compound, space group, functional, remark, result
Pt1 Se4 W1, P3m1, r2SCAN+rVV10, -, unit cell volume (Z = 1) 130.7 Å³; volume per atom 21.78 Å³
Ag4 Al2 Ca1, I4/mmm, DFT (r2SCAN), -, unit cell volume (14 atoms) 259.4 Å³; volume per atom 18.53 Å³
BaHfP2O8, C2/m, DFT-PBEsol, -, unit cell volume 355.1 Å³; number of formula units Z 2
ordered Cd₀.₂₅Zn₀.₇₅O, R3m, DFT (LDA), -, cell volume (hexagonal axes) 298.8 Å³; number of atoms in the cell 24; volume per atom 12.45 Å³
Y2ScAlN4, P2/m, DFT (r2SCAN), -, unit cell volume 98.43 Å³; number of formula units Z 1
calcio-olivine (Ca₂SiO₄), -, PBE0, -, volume of the conventional unit cell (Z = 4) 385.3 Å³
O2 Sr1, I4/mmm, hybrid DFT (HSE06), -, volume of the unit cell (Z = 2) 83.88 Å³
Mg2 S2 Te3 Zn3, R3m, DFT (r2SCAN), -, unit cell volume (hexagonal axes) 794.8 Å³; number of atoms in the cell 30
ordered Zr₀.₅Ti₁.₅Ge, Fmm2, DFT-PBEsol, doubtful: it relaxed to a cell whose proportions differ from the given one's by over 8%, unit cell volume (24 atoms) 401.1 Å³; volume per atom 16.71 Å³
Li1 Ni1 Sb1, F4̄3m, DFT-PBEsol, -, volume of the conventional unit cell 198.0 Å³; number of formula units Z 4
Au4Ag2Li2Cd, C2/m, PET-OMAD-S (machine-learned potential), -, conventional cell volume 295.1 Å³; number of atoms in the cell 18
C2 Sm2 Te1, C2/c, DFT (r2SCAN), -, volume of the unit cell (Z = 4) 430.0 Å³; volume per atom 21.50 Å³
I2 O1 Pt2, I4₁/amd, DFT-PBE, -, cell volume V 492.6 Å³; number of formula units Z 4
In1 La1 Zn1, C2/m, MACE-MPA-0 (machine-learned potential), -, cell volume 307.6 Å³; number of atoms in the cell 12
ZrS2, Fm-3m, DFT-PBEsol, -, cell volume V (12 atoms) 236.9 Å³; volume per atom 19.74 Å³
MgMn2(BO3)2, P21212, r2SCAN+U, -, unit-cell volume 221.5 Å³; number of atoms in the cell 22; volume per atom 10.07 Å³
Al2 Ir1 Mg4 Pt1, P6̄m2, DFT (r2SCAN), -, unit-cell volume (Z = 1) 140.7 Å³
Al4 As1 P3, P4̄3m, DFT-PBEsol, -, unit cell volume 168.2 Å³; number of formula units Z 1; volume per atom 21.03 Å³
Ge2 O6 Sc1 Ta1, Amm2, DFT (LDA), -, volume of the unit cell (Z = 2) 256.1 Å³; volume per atom 12.81 Å³
δ-NbN, -, DFT (r2SCAN), -, volume of the unit cell 88.10 Å³; number of atoms in the cell 8
Cs2Hg3S4, Ibam, r2SCAN-L, -, volume of the unit cell 1084 Å³; number of atoms in the cell 36
Al1 Fe3 Ni2, P3m1, PET-OMat-S (machine-learned potential), -, conventional cell volume 66.61 Å³; number of formula units Z 1
θ-Al₂O₃, C2/m, DFT-PBEsol, -, cell volume (20 atoms) 188.6 Å³
Ni1 Ru1 Ta1 Zn1, F4̄3m, HISS, -, conventional cell volume (Z = 4) 218.6 Å³; volume per atom 13.67 Å³
As1 S3 Sb1, C2/m, rVV10, -, conventional cell volume (20 atoms) 484.9 Å³
B2 Ta3, P4/mbm, r2SCAN+rVV10, -, volume of the unit cell (Z = 2) 124.9 Å³; volume per atom 12.49 Å³
BaZnGa2Al, I-4m2, PET-MAD-S 1.6 (machine-learned potential), -, unit-cell volume 221.6 Å³; number of atoms in the cell 10
B1 Li1 O4 Si1, Pc, DFT-PBE, -, volume of the unit cell (Z = 2) 136.4 Å³; volume per atom 9.740 Å³
ordered Mg₀.₅Hg₀.₅Br₂, R3̄m, r2SCAN+rVV10, -, "volume of the unit cell (hexagonal axes, 18 atoms) 505.1 Å³"
KNaPt(CN)₄·3H₂O, Cc, r2SCAN+rVV10, -, unit cell volume 988.8 Å³; number of formula units Z 4
Fe1 Mn3, P6₃/mmc, MACE-MPA-0 (machine-learned potential), -, unit-cell volume 85.16 Å³; number of atoms in the cell 8
LaNbO4, P21/c, DFT (r2SCAN), -, cell volume (12 atoms) 169.0 Å³